Computed values

r2SCAN gives tetragonal SmAg₂Si₂(112) surface (I4/mmm, #139) (Si-terminated, with SmAg₂ beneath) a directionally averaged tensile surface stress of 1.2 N/m.